First-principles data

Crystal; Space group; Functional; Ni 3d PDOS per atom integrated over occupied states; Centre of gravity of the occupied Ni 3d states with respect to the top of the valence band [eV]; H 1s PDOS per atom integrated over occupied states; Centre of gravity of the occupied H 1s states with respect to the top of the valence band [eV]; P 3p PDOS per atom integrated over occupied states; Centre of gravity of the occupied P 3p states with respect to the top of the valence band [eV]
Ni(H2PO4)2·2H2O; P2_1/c; r2SCAN+U+rVV10; 8.2; -1.92; 0.4; -7.35; 1.1; -5.58